First-principles data

When ScIn2AlO6 (space group Cm) is calculated with MACE-MPA-0 (machine-learned potential), the cell volume (Z = 2) is 243.9 Å³.